Calculations on Ba3GeO (Pnma, No. 62) with PBEsol yield a conventional cell volume (Z = 4) of 595.5 Å³. Calculations on cesium copper tin fluoride (Cs2Cu3SnF12) (R-3m, No. 166) with r2SCAN yield a volume of the conventional unit cell (hexagonal axes) of 893.2 Å³, a number of atoms in the cell of 54 and a volume per atom of 16.54 Å³. Calculations on W3MoSe6Te2 (Pmm2) with PBE+D3(BJ) yield a cell volume V of 252.0 Å³ and a number of atoms in the cell of 12. With LDA, we obtain for Sn2SSe3 (C2, No. 5) (remark: doubtful: it relaxed to a cell whose proportions differ from the given one's by over 8%) a unit cell volume of 333.1 Å³, a number of atoms in the cell of 12 and a volume per atom of 27.76 Å³. Calculations on nickel thorium selenide (NiThSe3) (Pnma, No. 62) with r2SCAN yield a conventional cell volume of 449.2 Å³ and a number of atoms in the cell of 20. With PBE, we obtain for FeSiO3 (C2/c, No. 15) a conventional cell volume (Z = 8) of 458.9 Å³. With r2SCAN, we obtain for double perovskite RuLuSr2O6 a cell volume V of 266.8 Å³, a number of formula units Z of 2 and a volume per atom of 13.34 Å³. Calculations on PbCd5Se6 (R3) with LDA yield a unit cell volume (hexagonal axes, 36 atoms) of 1040 Å³.